Calculated properties

In₂ScGaAl₄N₈ (Cm, #8) | DFT (LDA) | cell volume V: 383.2 Å³ | number of atoms in the cell: 32
LaN₂ (I4/mmm, #139) | DFT (r2SCAN) | cell volume (Z = 2): 87.42 Å³ | volume per atom: 14.57 Å³
Dy14In2O23(O2) (P1) | DFT (r2SCAN) | conventional cell volume: 594.1 Å³ | number of atoms in the cell: 41
BaCuHgF₆ (C2, #5) | DFT (r2SCAN) | volume of the unit cell: 303.1 Å³ | number of formula units Z: 2